Calculated properties

rhombohedral ordered Cd0.75Hg0.25SbAs (R3m), +4.5% biaxial strain in the (0001) plane, other dimensions held
functional: r²SCAN+D3(BJ)+SOC
remark: doubtful
E_strained − E_unstrained: 28.94 meV atom⁻¹